We ran r2SCAN+rVV10 on Na3CeSb2Te6 (space group C2/m) and found that its formation energy from the elements is -0.87 eV per atom.